Calculated properties

Cs4BeAs2 (R-3m) was studied in PBEsol, where its unit-cell volume (hexagonal axes) equals 864.6 Å³, its number of atoms in the cell equals 21 and its volume per atom equals 41.17 Å³.